Computed values

glassy Si22.2Mg18.2O53.7N6
functional: r²SCAN
remark: a learned potential made the glass
low-frequency dielectric constant: 6.958

glassy K-doped SiO2 (24 cation % K)
functional: r²SCAN
remark: a learned potential made the glass
low-frequency dielectric constant: 5.151

glassy Hf-Zr-Al-La-O (cation ratio Hf:Zr:Al:La = 62:16:11:11)
functional: r²SCAN
remark: a learned potential made the glass
low-frequency dielectric constant: 19.635

amorphous Si36Al31Ti17Na16 oxide
functional: r²SCAN
remark: a learned potential made the glass
low-frequency dielectric constant: 7.125

amorphous Ge32Si29Te39
functional: r²SCAN
remark: a learned potential made the glass
low-frequency dielectric constant: 17.866

glassy Si28.4Al8.5O50.5N12.6
functional: r²SCAN
remark: a learned potential made the glass
low-frequency dielectric constant: 5.65

amorphous Sn70Si16Zn14 oxide
functional: r²SCAN
remark: a learned potential made the glass
low-frequency dielectric constant: 12.976

amorphous Al71Sc29 oxide
functional: r²SCAN
remark: a learned potential made the glass
low-frequency dielectric constant: 11.1

glassy Ti-La-Ta-O (cation ratio Ti:La:Ta = 59:36:5)
functional: r²SCAN
remark: a learned potential made the glass
low-frequency dielectric constant: 25.0

glassy Zr17.8Y11.3Hf7.3O56.6N7
functional: r²SCAN
remark: a learned potential made the glass
low-frequency dielectric constant: 23.155

glassy (Si0.57Ge0.43)O2
functional: r²SCAN
remark: a learned potential made the glass
low-frequency dielectric constant: 4.469

glassy (Hf0.88Ti0.12)O2
functional: r²SCAN
remark: a learned potential made the glass
low-frequency dielectric constant: 21.388

glassy B-Al-Si-Ti-O (cation ratio B:Al:Si:Ti = 37:29:25:9)
functional: r²SCAN
remark: a learned potential made the glass
low-frequency dielectric constant: 5.265

glassy IZO (Zn:In = 77:23)
functional: r²SCAN
remark: a learned potential made the glass
low-frequency dielectric constant: 12.792

glassy germanium-silicon-selenium (29 at.% Ge, 35 at.% Si and 36 at.% Se)
functional: r²SCAN
remark: a learned potential made the glass
low-frequency dielectric constant: 12.732

glassy La-Al-Ti-O (cation ratio La:Al:Ti = 66:21:13)
functional: r²SCAN
remark: a learned potential made the glass
low-frequency dielectric constant: 22.299

glassy Si25.6Al7.8Ba4.1Y3.7O31.1N27.6
functional: r²SCAN
remark: a learned potential made the glass
low-frequency dielectric constant: 8.888

glassy Si27.9Zr4.1B2.4O61.7N3.9
functional: r²SCAN
remark: a learned potential made the glass
low-frequency dielectric constant: 4.803

glassy La/Zr-doped SiO2 (7 cation % La and 5 cation % Zr)
functional: r²SCAN
remark: a learned potential made the glass
low-frequency dielectric constant: 5.191

glassy Al31.5Zr11.1O33.9N23.6
functional: r²SCAN
remark: a learned potential made the glass
low-frequency dielectric constant: 13.715

glassy Y-Zr-La-Hf-O (cation ratio Y:Zr:La:Hf = 26:26:25:23)
functional: r²SCAN
remark: a learned potential made the glass
low-frequency dielectric constant: 21.427

glassy Si0.482C0.365N0.153:H (15 at.% H, 2.603 g/cm3)
functional: r²SCAN
remark: a learned potential made the glass
low-frequency dielectric constant: 9.614

glassy IGTO (Sn:In:Ga = 57:32:11)
functional: r²SCAN
remark: a learned potential made the glass
low-frequency dielectric constant: 14.905

glassy IGZO (Zn:Ga:In = 67:26:7)
functional: r²SCAN
remark: a learned potential made the glass
low-frequency dielectric constant: 12.255